We ran GGA-PBEsol on CeCuAl (No. 189) and found that its magnetic moment is 0.51 μB per formula unit.